First-principles data

Formula, Symmetry, Theory, Result
B2 MgAu, -, DFT (PBEsol), unit cell volume (2 atoms) 34.66 Å³
Cu4PbSiS4Se2, #8, DFT (PBEsol), volume of the unit cell 475.6 Å³; number of atoms in the cell 24; volume per atom 19.82 Å³
Sc5Sb4S, I4/m, r2SCAN meta-GGA, cell volume (20 atoms) 477.8 Å³; volume per atom 23.89 Å³
In2SiO3, #2, r2SCAN meta-GGA, unit cell volume (Z = 10) 983.4 Å³; volume per atom 16.39 Å³
Nb5B3, #140, r2SCAN meta-GGA, unit-cell volume (32 atoms) 425.3 Å³
In3GaAs4, #160, DFT-LDA, volume of the conventional unit cell (hexagonal axes) 627.6 Å³; number of atoms in the cell 24; volume per atom 26.15 Å³
Ag2CdGeSSe3, #1, HSE06 hybrid DFT, cell volume V (Z = 2) 412.0 Å³
NaIn3, #221, r2SCAN meta-GGA, cell volume 100.3 Å³; number of atoms in the cell 4
Cu2RuI5, #8, revTPSS, unit cell volume (Z = 2) 465.4 Å³
MgPbPt6O8, Pm-3, DFT-LDA, cell volume (Z = 1) 187.3 Å³
Li2Y2Co15, #166, r2SCAN meta-GGA, "cell volume (hexagonal axes, 57 atoms) 729.6 Å³; volume per atom 12.80 Å³"
TaCl5, #12, LAK, volume of the unit cell (Z = 12) 1919 Å³; volume per atom 26.65 Å³
cubic CsSnBr3, Pm-3m, PBE+D3(BJ), volume of the conventional unit cell 194.9 Å³; number of atoms in the cell 5
Sr3CaRu4P4, #107, HSE06 hybrid DFT, cell volume V 567.2 Å³; number of atoms in the cell 24
beta-K3AlF6, -, HSE06+D3, conventional cell volume (100 atoms) 1482 Å³
NaScAs2O7, #5, r2SCAN meta-GGA, unit-cell volume (22 atoms) 289.0 Å³
TiCu5Au4, C2/m, EAM (force field), cell volume (Z = 2) 289.5 Å³; volume per atom 14.47 Å³
CsHSe3, #4, HSE06 hybrid DFT, unit cell volume (Z = 2) 337.9 Å³
C3H6N8, #2, rVV10, unit-cell volume 287.7 Å³; number of formula units Z 2
HfTa2, #187, r2SCAN meta-GGA, conventional cell volume 57.82 Å³; number of atoms in the cell 3; volume per atom 19.27 Å³
PbCd2Se3, P21/m, PET-OMat-S (machine-learned potential), unit cell volume 325.7 Å³; number of formula units Z 2
KAlSe2, #122, PET-OMAD-S+D3(BJ) (machine-learned potential), conventional cell volume 421.5 Å³; number of atoms in the cell 16
BaSrIr2Ge6, #38, MACE-MPA-0 (machine-learned potential), conventional cell volume 427.1 Å³; number of atoms in the cell 20; volume per atom 21.35 Å³
WN, #109, r²SCAN+SOC, cell volume 81.35 Å³; number of formula units Z 4; volume per atom 10.17 Å³